DFT results

Compound; Space group; Method; Result
KNaMoO4; Pnma; DFT-r2SCAN; net moment 0.00 μB/formula unit
PtSc2Te2; P-3m1, #164; DFT-r2SCAN; net magnetisation 0.00 μB per formula unit